DFT results

Calculations on KTi4GeO2Te2 (P4/mmm) with DFT-r2SCAN yield a conventional cell volume of 196.8 Å³ and a number of atoms in the cell of 10. With PET-OMAD-S+D3(BJ) (machine-learned potential), we obtain for MoO2 (P6_3/mmc, No. 194) a unit cell volume of 66.80 Å³ and a number of formula units Z of 2. With DFT-HSE06, we obtain for Ca4Ni4Ga (C2/m, No. 12) a volume of the unit cell of 369.2 Å³ and a number of formula units Z of 2. Calculations on VMoF6 (I4/mmm) with CHGNet 0.3.0 (machine-learned potential) yield a cell volume (Z = 2) of 268.8 Å³. Calculations on Mg3Ag7Hg2 (C2/m, No. 12) with DFT-r2SCAN yield a conventional cell volume (24 atoms) of 436.8 Å³. Calculations on ZrTiPbN2 (Cmcm, No. 63) with SevenNet-l3i5 (machine-learned potential) (remark: doubtful: it relaxed to a cell whose proportions differ from the given one's by over 8%) yield a unit-cell volume of 334.7 Å³ and a number of atoms in the cell of 20. Calculations on LaRuZn (P-6m2, No. 187) with OFR2 yield a cell volume (Z = 1) of 63.54 Å³. With PBE+D3(BJ), we obtain for Be2Br3Cl (Cm, No. 8) a cell volume of 305.4 Å³ and a number of formula units Z of 2. Calculations on C5H4N2O3S2 (P-1, No. 2) with r2SCAN+D3(BJ)-ATM yield a unit cell volume (Z = 2) of 348.6 Å³. Calculations on SnOS (Pca21) with r2SCAN+rVV10 yield a volume of the conventional unit cell of 228.5 Å³ and a number of formula units Z of 4. With DFT-r2SCAN, we obtain for Ba2Y(CO3)2F3 (Pbcn) a cell volume V of 777.8 Å³ and a number of atoms in the cell of 56. Calculations on NaAg3HfS4 (P-43m, No. 215) with DFT-r2SCAN yield a cell volume (9 atoms) of 227.9 Å³.